Computed values

Within HSE06 hybrid DFT, the Zn-vacancy pair (Zn$_{Al}$–Vac$_{Al}$) in alpha-alumina (remark: Zn_Al–v_Al(-4) may not be converged; Zn_Al–v_Al can rearrange into a lower defect; shallow levels aren't counted) is found to have a lowest stable charge of -4 e.